Calculated properties

Crystal	Space group	Theory	Result
rhombohedral Zr-Nb-Fe compound ZrNb₂Fe₉	R3̄m, rhombohedral	r2SCAN meta-GGA	volume of the unit cell (hexagonal axes) 490.7 Å³; number of formula units Z 3; volume per atom 13.63 Å³
trigonal Nb-Mo-Ru compound Nb₂MoRu₉	P3̄m1, trigonal	SevenNet-0 (machine-learned potential)	volume of the unit cell (Z = 1) 177.7 Å³; volume per atom 14.81 Å³
BaNbSbO6	P312	PET-OMAD-S (machine-learned potential)	volume of the unit cell (9 atoms) 141.7 Å³; volume per atom 15.74 Å³
KPb2LaCl8	Pmmm	r²SCAN+rVV10	volume of the unit cell 340.9 Å³; number of formula units Z 1
Ba2RuTaO6	Fm-3m	MACE-MPA-0 (machine-learned potential)	volume of the unit cell (40 atoms) 553.2 Å³; volume per atom 13.83 Å³
Ni4Zn3Al	I4/mmm	r2SCAN meta-GGA	volume of the unit cell (16 atoms) 185.8 Å³; volume per atom 11.61 Å³
monoclinic strontium magnesium oxide SrMg₂O₃	P2₁/m, monoclinic	r2SCAN meta-GGA	volume of the unit cell (72 atoms) 947.5 Å³
tetragonal BeInAlSiAs₄	I4̄, tetragonal	r²SCAN+rVV10	volume of the unit cell (16 atoms) 348.0 Å³; volume per atom 21.75 Å³
rhombohedral W-Nb compound W₂Nb₅	R3̄m, rhombohedral	DFT (PBEsol)	volume of the unit cell (hexagonal axes, Z = 3) 353.8 Å³
CoIr4Al5	R-3m	r2SCAN meta-GGA	volume of the unit cell (hexagonal axes) 394.5 Å³; number of formula units Z 3; volume per atom 13.15 Å³
tetragonal magnesium scandium bismuth oxide Mg₂ScBiO₆	P4/mmm, tetragonal	DFT (PBE)	volume of the unit cell (10 atoms) 137.2 Å³
rhombohedral cesium plutonium oxide CsPuO₂	R3̄m, rhombohedral	r2SCAN meta-GGA	volume of the unit cell (hexagonal axes) 238.6 Å³; number of formula units Z 3
tetragonal Ni-Au-Cd compound Ni₂AuCd	P4/mmm, tetragonal	BEEF-vdW	volume of the unit cell 60.58 Å³; number of atoms in the cell 4; volume per atom 15.15 Å³
trigonal barium aluminum gallium oxide Ba₂Al₃GaO₈	P3, trigonal	HSE06 hybrid DFT	volume of the unit cell 212.5 Å³; number of formula units Z 1
rhombohedral titanium vanadium oxide Ti₃VO₆	R3, rhombohedral	DFT (PBEsol)	volume of the unit cell (hexagonal axes) 301.3 Å³; number of formula units Z 3
hexagonal Mg-Zr-Ni compound MgZrNi	P6̄2m, hexagonal	DFT-LDA	volume of the unit cell (9 atoms) 146.4 Å³